DFT results

Within PBE+D3(BJ), ordered ZnS0.5Se0.5 [Pmn2_1] is found to have a cell volume V (8 atoms) of 168.7 Å³.

Within DFT (r2SCAN), Cs4Rb8Cu12V7SbO32 [R3m] is found to have a unit-cell volume (hexagonal axes, 192 atoms) of 3508 Å³.

Within DFT (r2SCAN), Re2Os2Pt [R-3m] is found to have a volume of the conventional unit cell (hexagonal axes) of 217.5 Å³, a number of atoms in the cell of 15 and a volume per atom of 14.50 Å³.

Within r2SCAN+D3(BJ), O (oxygen) [Cmcm] is found to have a volume of the unit cell of 96.10 Å³ and a number of atoms in the cell of 8.

Within DFT (r2SCAN), La2OsSiAs [P4/nmm] is found to have a conventional cell volume of 256.3 Å³, a number of atoms in the cell of 10 and a volume per atom of 25.63 Å³.

LiMgAs [F-43m] was studied in PET-OMat-S (machine-learned potential), where its unit-cell volume (12 atoms) equals 239.1 Å³.

Within PET-OMat-S (machine-learned potential), BeZnSTe [Cm] is found to have a unit cell volume of 338.4 Å³ and a number of formula units Z of 4.

WSSe [P-3m1] was studied in GFN1-xTB (tight binding), where its cell volume V (Z = 2) equals 107.7 Å³.

Within DFT (PBE), cubic strontium zirconate is found to have a unit-cell volume (5 atoms) of 72.75 Å³ and a volume per atom of 14.55 Å³.

Within DFT (PBEsol), Nb6AsP5 [Imm2] is found to have a volume of the unit cell of 379.2 Å³, a number of formula units Z of 2 and a volume per atom of 15.80 Å³.

Within r2SCAN+rVV10, Rb2Nb25Sb6Te4I2 [P-4m2] is found to have a unit-cell volume of 905.2 Å³, a number of atoms in the cell of 39 and a volume per atom of 23.21 Å³.

Within PBE0, CsRbF4 [I4_1/amd] is found to have a volume of the conventional unit cell of 537.4 Å³ and a number of formula units Z of 4.